r2SCAN+rVV10 gives C₁₈H₂₂Br₄Hg₂S₂ in P1̄ an elastic stiffness C45 of 1.2 GPa, an elastic stiffness C46 of -0.9 GPa and an elastic stiffness C56 of 4.4 GPa.
r2SCAN+rVV10 predicts that AuNdSb₂ in P4/nmm has a (ρλ)_max (worst transport axis) of 56.0 ×10⁻¹⁶ Ω m².
DFT-LDA predicts that Sn₃ZrTe₅Se₃ in P1 has a mean atomic volume of 28.1 Å³/atom.
r2SCAN meta-GGA predicts that MnCuGeS₄ in Imma has a root mean square displacement (RMSD) of Ge along the crystallographic a axis at 298 K of 0.100 Å, an rms displacement of Ge along the b axis at 298 K of 0.090 Å, a root-mean-square displacement of germanium along the c axis at 298 K of 0.086 Å, a root mean square displacement (RMSD) of S along the crystallographic a axis at 298 K of 0.096 Å, an rms displacement of S along the b axis at 298 K of 0.089 Å and a root-mean-square displacement of sulfur along the c axis at 298 K of 0.089 Å.
r2SCAN meta-GGA gives Hg₂BaF₈ in C2 an enthalpy of formation of -2.08 eV atom⁻¹.
r2SCAN meta-GGA gives Rb₃CoC₆N₆ in P2₁/c a mean atomic volume of 19.8 Å³/atom.
r2SCAN+rVV10 with HSE06 band edges predicts that cobalt on the neodymium site in NdKS₂ in R3̄m has a FWHM at 300 K of the luminescence from electron capture by a centre of charge 0 of 0.45 eV.
HSE06 hybrid DFT predicts that C₁₄H₈Br₂N₂O₂Re in P1̄ has a theoretical min. direct gap of 1.40 eV.
r2SCAN meta-GGA gives ZnPt₂Ba₂ in Immm a mean ε2 over 800–2500 nm (interband only, no Drude term) of 19.
r2SCAN and r2SCAN+rVV10 gives InBiBa₂Se₅ in Cmc2₁ (remark: signs depend on the cell's orientation) a linear electro-optic coefficient r51 of -2.91 pm/V, a linear electro-optic coefficient r42 of -1.06 pm/V, a linear electro-optic coefficient r33 of -0.87 pm/V, a linear electro-optic coefficient r13 of 0.46 pm/V and a linear electro-optic coefficient r23 of -0.24 pm/V.
r2SCAN meta-GGA predicts that the 119Sn Mössbauer spectrum of K2TiSnO4 in Pmmn has a Sn isomer shift relative to CaSnO₃ or SnO₂ of 2.69 mm/s, a quadrupolar splitting for Sn of 2.32 mm/s, an EFG Vzz (Sn) of -27.2 ×10²¹ V/m² and a Sn quadrupolar asymmetry parameter ηQ of 0.41.
r2SCAN meta-GGA predicts that SnF4 in I41/amd has an EFG Vzz (Sn) of 14.9 ×10²¹ V/m², a Sn quadrupolar asymmetry parameter ηQ of 0.00, an EFG Vzz (F) of 12.2 ×10²¹ V/m² and a F quadrupolar asymmetry parameter ηQ of 0.43.
r2SCAN meta-GGA gives Fe₈Ta₃Ti in R3m a net magnetization of 1.29 μB per atom.
r2SCAN and r2SCAN+rVV10 gives Bi₄Mg₅Sr in P3̄m1 a static εr of 22.5.
r2SCAN meta-GGA predicts that Al₃Au₂Y in C2/m has an elastic stiffness C46 of -2.4 GPa.
r2SCAN + SOC gives SnHgCu₂S₄ in Pmn2₁ (remark: The undoped crystal's own electrons and holes change the coefficient by 10 μV/K or more up to 10¹⁹ per cm³ at 300 K, up to 10²⁰ at 600 K and up to 10²⁰ at 900 K, and the second set's often at heavier doping and lower temperature too. Those values, of which some even have their sign reversed, hang on the gap, and on giving electrons and holes the same relaxation time. r2SCAN usually makes a gap too narrow. HSE06 gives these bands a gap of 0.74 eV) a ni at 300 K of 1.3e+18 cm^-3, a ni at 600 K of 6.8e+18 cm^-3 and a ni at 900 K of 1.8e+19 cm^-3.